DFT results

Cu2CoF9 [P-3m1] by r2SCAN+U → total moment μ_tot 0.00 μB per formula unit
InMnVF6 [P312] by PBEsol+SOC (remark: another spin order may be lower) → magnetic moment per formula unit 7.00 μB
Tl2CdTe4 [I-4] by r2SCAN+rVV10 → net moment per formula unit 0.00 μB
CdNiF4 [I4/mcm] by PBE+U (remark: another spin order may be lower) → magnetic moment 2.00 μB per formula unit
FeCl2 (ferrous chloride) [P21] by HSE06 (remark: not the ground state) → net magnetic moment 0.00 μB per formula unit
BaSrGa2Se5 [P63/m] by r²SCAN → M_tot per f.u. 0.00 μB
CoPt3Ni2Si3 [P3m1] by r²SCAN (remark: another spin order may be lower) → net moment per formula unit 2.08 μB
Y3RuI3 [P21/m] by r²SCAN → total moment μ_tot 0.00 μB per formula unit
SrTiF5 [C2/c] by optPBE-vdW (remark: other calculations of this phase find no net moment) → total magnetic moment per formula unit 1.00 μB
MnCoGe2 [C2/m] by vdW-DF-cx (remark: other calculations of this phase find no net moment) → total magnetic moment per formula unit 0.72 μB
VMnGaC [P63mc] by r2SCAN+rVV10 (remark: another spin order may be lower) → total moment μ_tot 2.95 μB per formula unit
SrLaAlHfO6 [R3] by r²SCAN → total moment μ_tot 0.00 μB per formula unit
NaLi2Ni2N2 [Cmmm] by r2SCAN+rVV10 → total magnetic moment per formula unit 0.00 μB
Ta7Ga [Im-3m] by r²SCAN → total magnetic moment per formula unit 0.00 μB
CoPt5 [Cmmm] by PBEsol+SOC → net moment per formula unit 3.14 μB
Rb2W2O7 (rubidium ditungstate) [C2/c] by r²SCAN → total spin moment 0.00 μB/formula unit